DFT results

With r2SCAN meta-GGA, we obtain for IrSnTe₄ (space group P2/m) (P2/m order with 67% unlike pairs) a density of 8.089 g/cm³ and a mean distance to the nearest neighbour of 2.719 Å. With r2SCAN+rVV10, we obtain for amorphous Ti75La25 oxide (remark: a learned potential made the glass) a density of 4.648 g/cm³, a Young's modulus of 98.757 GPa, a mean coordination of the cations of 6.135, a mean bond length of 2.127 Å and a formation energy of -3.460 eV/atom. Calculations on MgGe2B12 (space group Pnma) with r2SCAN+rVV10 yield a density of 3.45 g/cm³ and a cohesive energy of 5.80 eV/atom. With r2SCAN meta-GGA, we obtain for NbCo₂Ni (space group R3̄m) a density of 9.41 g/cm³, an energy above competing phases of 14 meV/atom, a cohesive energy of 5.26 eV/atom and a states at Fermi level of 0.48 per eV per atom. Calculations on Sc7HfIr16Al8 (space group Fm-3m) with r2SCAN meta-GGA yield a density of 13.10 g/cm³, an energy above competing phases of 7 meV/atom, a cohesive energy of 6.62 eV/atom and a states at Fermi level of 0.20 per eV per atom. With r2SCAN meta-GGA, we obtain for Y2FeAl3 (space group R-3m) a density of 4.48 g/cm³. Calculations on Cd3Hg2Se5 (space group Imm2) with DFT (PBEsol) yield a density of 6.592 g/cm³, a mean distance to the nearest neighbour of 2.643 Å, a lattice constant a of 4.326 Å, a lattice constant b of 21.59 Å, a lattice constant c of 6.113 Å and a mean distance from the Hg site to its 4 nearest neighbours of 2.657 Å. With r2SCAN meta-GGA, we obtain for ZnGeAsP (space group Cc) a density of 4.79 g/cm³, an energy above competing phases of 3 meV/atom and a cohesive energy of 3.16 eV/atom.